DFT results

Calculations on scheelite-type TcNaO4 with Boltzmann equation in r2SCAN yield a relative coherence contribution to the lattice thermal conductivity at 300 K (BTE, r2SCAN) of 28.31 %, a κ_L anisotropy (max/min) at 300 K from the r²SCAN phonon BTE of 1.13, a lattice thermal conductivity along the least conductive direction at 300 K (BTE, r2SCAN) of 0.81 W m⁻¹ K⁻¹, a mean phonon Γ/ω at 300 K (r2SCAN BTE) of 6.71 % and a r²SCAN-calculated mean κ_ph at 300 K of 0.883 W m⁻¹ K⁻¹. Calculations on orthorhombic ZrCuKTe2Se (Cmcm) with r2SCAN+rVV10 yield a Drude plasma frequency of 0.33 eV, an rms Fermi velocity ⟨v_F²⟩^(1/2) of 2.80 ×10⁵ m/s, a minimum unscreened plasma frequency of 0.12 eV, an ω_p,max of 0.54 eV and a ρ × λ (best axis) of 571 ×10⁻¹⁶ Ω m². With r2SCAN, we obtain for cubic ZnNi6La12 (Im-3) a K_0 of 38 GPa. With PBEsol, we obtain for a nickel atom occupying an iron lattice site in cubic IrFeTi2 (Fm-3m) (1 in 8) a ΔE_sub of 0.2 eV. With r2SCAN, we obtain for spinel Y2CaS4 a K_0 of 61 GPa. With r2SCAN, we obtain for monoclinic Ag3GaP2O8 (C2/m) a mean atomic volume of 12 Å³ per atom. With HSE06, we obtain for SrGd2Se4 (I-42d) a calculated E_g (direct) of 2.57 eV. Calculations on tetragonal B4P2AsSb (P-4m2) with PET-MAD-S 1.6 (machine-learned potential) yield a formation enthalpy of -0.1 eV atom⁻¹. Calculations on orthorhombic ULiNa2Se4 (Fmmm) with r2SCAN yield an effective mass of electrons along the crystallographic c axis of 6.0 m₀, a conduction-band effective mass along a of 7.6 m₀ and an effective mass of electrons along the crystallographic b axis of 40 m₀. Calculations on tetragonal Cu2LaSb2O4S2 (I4/mmm) with r2SCAN+rVV10 yield a shear modulus μ of 37.4 GPa, an elastic modulus (E) of 96.2 GPa, a Poisson's ratio (μ) of 0.29, a volumetric mass density of 6.11 g cm⁻³, a bulk modulus of 71.5 GPa and a universal elastic anisotropy (A_U) of 1.2. Calculations on tetragonal PaBiO4 (I41/amd) with r2SCAN shifted to the HSE06 gap yield a refractive index at 589 nm (E ⊥ c) of 2.51 and a RI at 589 nm (along c) of 2.48. Calculations on rhombohedral TiHf2Se6 (R-3) (-1.5% biaxial strain in the (0001) plane) with optB88-vdW yield a density of states within about 0.2 eV of the Fermi energy of 0.103 states/eV per atom. With HSE06, we obtain for rhombohedral GaBi6O12 (R-3) a calculated energy gap for one spin direction of 3.80 eV. With r2SCAN, we obtain for YSc2PtGa3Ge2 (Amm2) a shear modulus μ of 44.3 GPa, an elastic modulus (E) of 116 GPa, a Poisson's ratio (μ) of 0.30, a volumetric mass density of 7.35 g cm⁻³, a bulk modulus of 97.4 GPa and a universal elastic anisotropy (A_U) of 1.4. Calculations on MoPd9Cu2 (P4/mmm) with r2SCAN yield a 4d-projected local density of states at the Fermi level per eV per molybdenum atom of 1.61, a 4d-projected local density of states at the Fermi level per eV per palladium atom of 0.84 and a 3d-projected local density of states at the Fermi level per eV per copper atom of 0.30. With r2SCAN, we obtain for the (001) facet of monoclinic Al6Ga2Sc3Ge (C2/m) an E_vac − E_F of 4.3 eV.